Hf4Ni2AsP (space group P-1)
functional: HSE06 hybrid DFT
volume of the conventional unit cell (16 atoms): 265.6 Å³

aluminium
functional: SCAN
volume of the conventional unit cell: 64.22 Å³
number of atoms in the cell: 4
volume per atom: 16.05 Å³

ScHf2Al2 (space group P4/mbm)
functional: r2SCAN meta-GGA
volume of the conventional unit cell (Z = 2): 201.0 Å³

tetragonal bismuth tetroxide (space group I4_1/amd, #141)
functional: r2SCAN meta-GGA
volume of the conventional unit cell (12 atoms): 211.3 Å³
volume per atom: 17.60 Å³

monoclinic Ge2OsI6 (space group C2/m, #12)
functional: r2SCAN+rVV10
volume of the conventional unit cell: 609.8 Å³
number of formula units Z: 2
volume per atom: 33.88 Å³

orthorhombic AgLiS (space group Cmcm, #63)
functional: DFT (PBE)
volume of the conventional unit cell (Z = 4): 230.8 Å³
volume per atom: 19.24 Å³

tetragonal RhNi3 (space group I4/mmm, #139)
functional: r2SCAN+rVV10
volume of the conventional unit cell (8 atoms): 91.12 Å³

tetragonal K4HfSe4 (space group P4_2/nmc, #137)
functional: r2SCAN+rVV10
volume of the conventional unit cell (Z = 2): 612.2 Å³